Computed values

tetragonal WTaHf₂N₂ [P4mm, No. 99] was studied in GGA-PBEsol, where its lowest optical phonon at the zone centre (negative if imaginary) equals 69.52 cm⁻¹.